Q: What does r2SCAN+SOC give for holes in the valence band of strontium bismuth tantalate [Aea2, orthorhombic]?
A: The thermoelectric power at 900 K and a carrier density of 1e+18 cm⁻³ is 830 μV/K, the thermoelectric power at 900 K and a carrier density of 1e+19 cm⁻³ is 632 μV/K, the thermoelectric power at 900 K and a carrier density of 1e+20 cm⁻³ is 433 μV/K and the thermoelectric power at 900 K and a carrier density of 1e+21 cm⁻³ is 233 μV/K.

Q: What does HSE06+SOC give for holes in the valence band of calcium hydride iodide [P4/nmm, tetragonal]?
A: The thermoelectric power at 900 K and a carrier density of 1e+18 cm⁻³ is 663 μV/K, the thermoelectric power at 900 K and a carrier density of 1e+19 cm⁻³ is 466 μV/K, the thermoelectric power at 900 K and a carrier density of 1e+20 cm⁻³ is 276 μV/K and the thermoelectric power at 900 K and a carrier density of 1e+21 cm⁻³ is 134 μV/K.

Q: What does r2SCAN+SOC give for holes in CaB4O6F2 [P-1] (remark: The holes are so heavy that they may hop rather than move in bands, which the calculation assumes)?
A: The thermoelectric power at 900 K and a carrier density of 1e+18 cm⁻³ is 826 μV/K, the thermoelectric power at 900 K and a carrier density of 1e+19 cm⁻³ is 627 μV/K, the thermoelectric power at 900 K and a carrier density of 1e+20 cm⁻³ is 428 μV/K and the thermoelectric power at 900 K and a carrier density of 1e+21 cm⁻³ is 225 μV/K.

Task: estimate the HSE06+SOC result for CB electrons in CaCuScTe3 [P2_1/m, monoclinic].
Answer: thermoelectric power at 900 K and a carrier density of 1e+18 cm⁻³ -258 μV/K, thermoelectric power at 900 K and a carrier density of 1e+19 cm⁻³ -362 μV/K, thermoelectric power at 900 K and a carrier density of 1e+20 cm⁻³ -177 μV/K and thermoelectric power at 900 K and a carrier density of 1e+21 cm⁻³ -56 μV/K

Q: What does HSE06+SOC give for CB electrons in Ag2BO2F [Cmcm, orthorhombic]?
A: The thermoelectric power at 900 K and a carrier density of 1e+18 cm⁻³ is -606 μV/K, the thermoelectric power at 900 K and a carrier density of 1e+19 cm⁻³ is -409 μV/K, the thermoelectric power at 900 K and a carrier density of 1e+20 cm⁻³ is -218 μV/K and the thermoelectric power at 900 K and a carrier density of 1e+21 cm⁻³ is -72 μV/K.

Task: estimate the HSE06+SOC result for CB electrons in Ca6Si2NF [Fm-3m, cubic].
Answer: thermoelectric power at 900 K and a carrier density of 1e+18 cm⁻³ -221 μV/K, thermoelectric power at 900 K and a carrier density of 1e+19 cm⁻³ -321 μV/K and thermoelectric power at 900 K and a carrier density of 1e+20 cm⁻³ -156 μV/K

Task: estimate the r2SCAN+SOC result for CB electrons in Al2SiSe [I-42d, tetragonal].
Answer: thermoelectric power at 900 K and a carrier density of 1e+18 cm⁻³ -615 μV/K, thermoelectric power at 900 K and a carrier density of 1e+19 cm⁻³ -419 μV/K, thermoelectric power at 900 K and a carrier density of 1e+20 cm⁻³ -231 μV/K and thermoelectric power at 900 K and a carrier density of 1e+21 cm⁻³ -89 μV/K

Task: estimate the r2SCAN+SOC result for holes in Ba(BrO3)2 [C2/c] (remark: The holes are so heavy that they may hop rather than move in bands, which the calculation assumes).
Answer: thermoelectric power at 900 K and a carrier density of 1e+18 cm⁻³ 850 μV/K, thermoelectric power at 900 K and a carrier density of 1e+19 cm⁻³ 651 μV/K, thermoelectric power at 900 K and a carrier density of 1e+20 cm⁻³ 453 μV/K and thermoelectric power at 900 K and a carrier density of 1e+21 cm⁻³ 253 μV/K

Task: estimate the r2SCAN+SOC result for CB electrons in BaYAuTe2Se [Cmcm, orthorhombic] (remark: The undoped crystal's own electrons and holes change the coefficient by 10 μV/K or more up to 10¹⁸ per cm³ at 900 K, and the second set's often at heavier doping and lower temperature too. Those values hang on the gap, and on giving electrons and holes the same relaxation time. r2SCAN usually makes a gap too narrow. HSE06 gives these bands a gap of 1.18 eV).
Answer: thermoelectric power at 900 K and a carrier density of 1e+18 cm⁻³ -529 μV/K, thermoelectric power at 900 K and a carrier density of 1e+19 cm⁻³ -416 μV/K, thermoelectric power at 900 K and a carrier density of 1e+20 cm⁻³ -229 μV/K and thermoelectric power at 900 K and a carrier density of 1e+21 cm⁻³ -84 μV/K

Q: What does HSE06+SOC give for electrons in Ba2ZrTaS6 [P21/c]?
A: The thermoelectric power at 900 K and a carrier density of 1e+18 cm⁻³ is -27 μV/K, the thermoelectric power at 900 K and a carrier density of 1e+19 cm⁻³ is -27 μV/K, the thermoelectric power at 900 K and a carrier density of 1e+20 cm⁻³ is -26 μV/K and the thermoelectric power at 900 K and a carrier density of 1e+21 cm⁻³ is -20 μV/K.

Q: What does HSE06+SOC give for holes in the valence band of Cu2CdGeSe2S2 [C2, monoclinic]?
A: The thermoelectric power at 900 K and a carrier density of 1e+18 cm⁻³ is 704 μV/K, the thermoelectric power at 900 K and a carrier density of 1e+19 cm⁻³ is 510 μV/K, the thermoelectric power at 900 K and a carrier density of 1e+20 cm⁻³ is 318 μV/K and the thermoelectric power at 900 K and a carrier density of 1e+21 cm⁻³ is 153 μV/K.

Task: estimate the HSE06+SOC result for CB electrons in Mg2InVN4 [Pmn2_1, orthorhombic].
Answer: thermoelectric power at 900 K and a carrier density of 1e+18 cm⁻³ -810 μV/K, thermoelectric power at 900 K and a carrier density of 1e+19 cm⁻³ -611 μV/K, thermoelectric power at 900 K and a carrier density of 1e+20 cm⁻³ -413 μV/K and thermoelectric power at 900 K and a carrier density of 1e+21 cm⁻³ -215 μV/K